DFT results

With LDA, we obtain for Ta2ZnBrCl5 (Cm) (remark: doubtful: it includes the strain energy of another functional's geometry) an alloy formation enthalpy from the C2/m parent compounds Ta2ZnBr6 and Ta2ZnCl6 of 1.805 meV atom⁻¹.